DFT results

Ca4MnHgO6 [C2/m] was studied in r2SCAN, where its conventional cell volume (Z = 2) equals 319.9 Å³.
apatite-type ClO12P3Sr5 was studied in r2SCAN, where its unit cell volume equals 610.3 Å³ and its number of formula units Z equals 2.
BaCuFSe [P4/nmm, #129] was studied in r2SCAN, where its unit cell volume (8 atoms) equals 163.4 Å³.
CuPd4Sb [Cmmm, #65] was studied in r2SCAN, where its unit-cell volume (Z = 2) equals 184.1 Å³.
In4Ir2Mn [R-3m, #166] was studied in BEEF-vdW (remark: not the ground state), where its unit cell volume (hexagonal axes, 21 atoms) equals 411.8 Å³.
TaCu2Al [P4/mmm] was studied in r2SCAN+SOC, where its cell volume equals 54.96 Å³, its number of atoms in the cell equals 4 and its volume per atom equals 13.74 Å³.
N5Nb2TiZr2 [R-3m, #166] was studied in SCAN, where its cell volume V (hexagonal axes, Z = 3) equals 328.9 Å³.
Within LDA, C3NScSn3 [Pm, #6] is found to have a unit-cell volume of 120.1 Å³ and a number of atoms in the cell of 8.
Within r2SCAN, CHfNTi3 [Amm2, #38] is found to have a unit-cell volume of 161.5 Å³, a number of atoms in the cell of 12 and a volume per atom of 13.46 Å³.
N4TiY3 [Cmmm, #65] was studied in PET-OMat-S (machine-learned potential), where its conventional cell volume (16 atoms) equals 212.1 Å³.
Within r2SCAN+rVV10, HgTiNbAsS2 [R3m] is found to have a unit cell volume (hexagonal axes) of 363.4 Å³ and a number of atoms in the cell of 18.
Within r2SCAN, Er4VHO3(C2O4)2(HPO3)3·8H2O [P1, #1] is found to have a conventional cell volume (60 atoms) of 616.2 Å³.
BrCl2V [C2/m, #12] was studied in PBE, where its conventional cell volume equals 478.1 Å³ and its number of formula units Z equals 4.
Within PBEsol, CdSe [P42/mnm, #136] is found to have a unit cell volume (Z = 4) of 236.0 Å³ and a volume per atom of 29.50 Å³.
Within rev-vdW-DF2, Cl6CsKSn [F-43m, #216] is found to have a unit-cell volume of 1067 Å³, a number of formula units Z of 4 and a volume per atom of 29.65 Å³.
CrMn3O6 [R3] was studied in PBE, where its unit cell volume (hexagonal axes, 30 atoms) equals 301.1 Å³.
MoNbS2Se2 [P3m1, #156] was studied in GFN1-xTB (tight binding), where its unit cell volume equals 107.6 Å³, its number of formula units Z equals 1 and its volume per atom equals 17.93 Å³.
Within HSE06+D3, In6Se11Tl8 [Cm, #8] is found to have a cell volume of 1472 Å³ and a number of atoms in the cell of 50.
Within PET-OMat-S (machine-learned potential), HfN2Nb [P-6m2, #187] is found to have a unit-cell volume of 45.02 Å³ and a number of formula units Z of 1.
Co3AlB [Pm-3m] was studied in PBE, where its unit-cell volume (5 atoms) equals 53.34 Å³ and its volume per atom equals 10.67 Å³.
Within HSE03, Au2CuSn [R3m] is found to have a conventional cell volume (hexagonal axes, Z = 3) of 230.3 Å³.
Within MACE-MPA-0 (machine-learned potential), Li2NbO6Sb [P4/mmm, #123] is found to have a unit cell volume of 124.8 Å³ and a number of atoms in the cell of 10.
TaRh [Pm-3m] was studied in PET-OMat-S (machine-learned potential), where its unit cell volume (Z = 1) equals 32.58 Å³.
ordered Mg0.25Zn0.75O [Pmm2, #25] was studied in rigid-ion Morse (force field), where its volume of the conventional unit cell equals 94.15 Å³, its number of atoms in the cell equals 8 and its volume per atom equals 11.77 Å³.
Within PET-MAD-S 1.6 (machine-learned potential), Al4Rh3 [C2/m, #12] is found to have a unit-cell volume of 204.9 Å³, a number of atoms in the cell of 14 and a volume per atom of 14.64 Å³.
Within PET-OMAD-S (machine-learned potential), Al4N3P [P-43m, #215] is found to have a unit cell volume of 101.2 Å³ and a number of formula units Z of 1.
face-centered cubic Sc was studied in r2SCAN, where its volume of the conventional unit cell equals 100.8 Å³, its number of atoms in the cell equals 4 and its volume per atom equals 25.20 Å³.
Within r2SCAN+rVV10, magnetoplumbite (Fe12O19Pb) is found to have a cell volume (Z = 2) of 678.4 Å³.
Within PET-MAD-S 1.6 (machine-learned potential), BeCSnTe [I212121, #24] is found to have a conventional cell volume (16 atoms) of 308.2 Å³.
Within PET-OMat-S (machine-learned potential), NbO8Ti2W [Cm, #8] (remark: doubtful: it relaxed to a cell whose proportions differ from the given one's by over 8%) is found to have a unit cell volume (24 atoms) of 308.7 Å³ and a volume per atom of 12.86 Å³.
Within r2SCAN+rVV10, Ni2Pt [P-3m1] is found to have a unit-cell volume of 37.13 Å³ and a number of formula units Z of 1.
LaN2Th [P4/mmm, #123] was studied in r2SCAN, where its cell volume equals 71.24 Å³ and its number of formula units Z equals 1.